{"compound": "InSbSe3", "space_group": "C2/m", "method": "PBE+D3(BJ)", "unit-cell volume [Å³]": 511.2, "number of atoms in the cell": 20}
{"compound": "SnO2", "space_group": "P4_2/nmc, tetragonal", "method": "DFT (PBE)", "remark": "doubtful", "unit-cell volume [Å³]": 71.43, "number of atoms in the cell": 6}